Computed values

Within r²SCAN with HSE06 band edges, Mo on As's site in BaZn2(AsO4)2 in P21/c (site 4e at 0.45 0.7 0.07, in the growth that favours it most) is found to have a formation energy with the Fermi level at midgap of -0.02 eV.